DFT results

[PBE] tetragonal CuGaCl4 in P-42c, #112: volume of the conventional unit cell = 328.1 Å³, number of atoms in the cell = 12, volume per atom = 27.34 Å³
[PBEsol] monoclinic SrCuBiSe3 in P21/m, #11: unit-cell volume = 307.8 Å³, number of formula units Z = 2
[LDA] rhombohedral Ge2BiSbSe5 in R3m, #160: volume of the unit cell (hexagonal axes) = 664.2 Å³, number of formula units Z = 3
[r2SCAN] triclinic MgZn5Ti12O30 in P1, #1: cell volume (48 atoms) = 550.6 Å³, volume per atom = 11.47 Å³
[r2SCAN+rVV10] BaAu2Bi2 in P4/nmm: cell volume V (Z = 2) = 285.6 Å³
[r2SCAN+rVV10] tetragonal AgZn2GaTe4 in I-42m, #121: volume of the unit cell (16 atoms) = 466.7 Å³
[r2SCAN] trigonal ZrNbC2 in P-3m1, #164: unit-cell volume = 51.03 Å³, number of atoms in the cell = 4
[PBEsol] orthorhombic ordered TlCl0.5I0.5 in Amm2, #38: unit cell volume = 271.5 Å³, number of atoms in the cell = 8, volume per atom = 33.93 Å³
[PBE] monoclinic TlFeSe2 in C2/m, #12: volume of the conventional unit cell = 438.7 Å³, number of formula units Z = 4
[r2SCAN] hexagonal YAuIn in P-62m, #189: unit cell volume (Z = 3) = 205.3 Å³
[r2SCAN+rVV10] orthorhombic InS: unit cell volume = 189.3 Å³, number of formula units Z = 4
[PET-OMAD-S (machine-learned potential)] MnP-type NiSi in Pnma, #62: cell volume V = 94.61 Å³, number of formula units Z = 4
[r2SCAN] Mg3Y2Au2 in Cmmm: cell volume V = 337.1 Å³, number of atoms in the cell = 14
[r2SCAN] cubic CuBeP in F-43m, #216: unit cell volume = 150.8 Å³, number of atoms in the cell = 12, volume per atom = 12.57 Å³
[LDA] trigonal MgHg2ZnTe4 in P3m1, #156: volume of the unit cell = 253.5 Å³, number of formula units Z = 1
[r2SCAN] ReFeGe in P63/mmc: volume of the unit cell = 80.53 Å³, number of formula units Z = 2
[PBEsol] fluorite-type CoSi2 in Fm-3m: volume of the unit cell (12 atoms) = 149.9 Å³
[r2SCAN] rock-salt YSb in Fm-3m, #225: volume of the unit cell (8 atoms) = 239.5 Å³
[r2SCAN] Mn2O(CN2) in P-6m2: conventional cell volume (Z = 1) = 65.46 Å³
[r2SCAN+rVV10] triclinic NH4Al6(C3H6ON5)F20·H2O in P1, #1: cell volume V (49 atoms) = 456.7 Å³
[r2SCAN] rhombohedral Sc6WO12 in R-3, #148: cell volume V (hexagonal axes, Z = 3) = 645.2 Å³
[LDA] AgAl2S3I in Cm: cell volume V = 320.3 Å³, number of atoms in the cell = 14, volume per atom = 22.88 Å³
[r2SCAN] hexagonal NaCdP in P-6m2, #187: volume of the unit cell = 72.73 Å³, number of atoms in the cell = 3
[mBEEF] TlICl6 in R-3m: unit cell volume (hexagonal axes, Z = 3) = 820.6 Å³
[r2SCAN+U] monoclinic BeMnPaO5 in C2/c, #15: unit cell volume (Z = 4) = 353.0 Å³
[PET-OMat-S (machine-learned potential)] Sc2IrZn in Fm-3m: unit cell volume = 282.0 Å³, number of atoms in the cell = 16, volume per atom = 17.62 Å³
[r2SCAN+D3(BJ)-ATM] Ta3Nb2Bi in Cmmm: volume of the unit cell (12 atoms) = 225.5 Å³, volume per atom = 18.79 Å³
[r2SCAN] monoclinic Ti2Pt2S7Te in Cm, #8: cell volume = 494.3 Å³, number of formula units Z = 2
[PBEsol] tetragonal CsLi2F3 in I4/mmm, #139: cell volume = 159.5 Å³, number of formula units Z = 2
[r2SCAN] orthorhombic TiCuZnGe in Pmmm, #47: unit cell volume (4 atoms) = 56.36 Å³, volume per atom = 14.09 Å³
[r2SCAN] monoclinic YAgSSe in P21, #4: cell volume = 185.9 Å³, number of atoms in the cell = 8, volume per atom = 23.23 Å³
[PET-OMAD-S (machine-learned potential)] trigonal CdSiCS in P3m1, #156: unit cell volume (Z = 1) = 61.67 Å³